Computed values

We ran PBEsol+U on triuranium octoxide (U₃O₈) (Cmmm) and found that its phonon frequency with the largest IR intensity is 467 cm-1, its IIR of the most intense line is 5381 km/mol per formula unit, its volume-normalized sum of all IR mode intensities is 122.13 km/mol per Å³, its fraction of the total IR intensity in the strongest line is 26 % and its ω_max(Γ) without LO-TO splitting is 725 cm-1.